Simulation summary

When TiCuB (P-3m1) (on the lattice of TiAuB) is calculated with r²SCAN, the density of states within about 0.2 eV of the Fermi level is 0.564 states/eV per atom, the Drude plasma energy (mean over directions) is 2.381 eV, the Drude plasma energy (in the basal plane) is 2.433 eV, the Drude plasma energy (along c) is 2.273 eV, the resistivity times mean free path, ρλ (mean over directions) is 20.19 10⁻¹⁶ Ω m² and the resistivity times mean free path, ρλ (in the basal plane) is 19.36 10⁻¹⁶ Ω m².
When RuLa2CaO6 (P21/c, #14) is calculated with r²SCAN, the magnetisation is 0.17 T.